Computed values

With r2SCAN+D3(BJ), we obtain for RhPt [I4_1/amd] a volume of the unit cell (8 atoms) of 114.5 Å³ and a volume per atom of 14.31 Å³. With r²SCAN, we obtain for CaLaPd6B [F-43m] a volume of the unit cell (36 atoms) of 598.3 Å³. Calculations on Be5Zr [P6/mmm] with rMS-RPBEl yield a volume of the unit cell (Z = 1) of 63.56 Å³. With SevenNet-l3i5 (machine-learned potential), we obtain for hcp Nb [P63/mmc] a volume of the unit cell of 37.95 Å³, a number of atoms in the cell of 2 and a volume per atom of 18.97 Å³. With r2SCAN+rVV10, we obtain for CsCu2P [P4/nmm] a volume of the unit cell of 198.4 Å³ and a number of formula units Z of 2. Calculations on Ge3Si3N8 [R-3m] with PBEsol yield a volume of the unit cell (hexagonal axes) of 381.3 Å³ and a number of formula units Z of 3. Calculations on Co2Ni2Cu4Al7 [P3m1] with EAM (force field) yield a volume of the unit cell of 226.7 Å³, a number of atoms in the cell of 15 and a volume per atom of 15.12 Å³. With r2SCAN+rVV10, we obtain for Sr3(AsO4)2 [R-3m] a volume of the unit cell (hexagonal axes, Z = 3) of 534.7 Å³. Calculations on Ta2MoFe6 [R-3m] with PBEsol yield a volume of the unit cell (hexagonal axes, Z = 6) of 659.3 Å³. Calculations on Sr3Tm2Si5 [P2_1/m] with r²SCAN yield a volume of the unit cell of 487.2 Å³ and a number of formula units Z of 2. Calculations on Rb2Ti2Nb5O10 [I4/mmm] with r²SCAN yield a volume of the unit cell of 535.0 Å³, a number of formula units Z of 2 and a volume per atom of 14.08 Å³. With PBEsol, we obtain for TiZrNiSi3 [Pm] a volume of the unit cell (Z = 1) of 88.93 Å³ and a volume per atom of 14.82 Å³.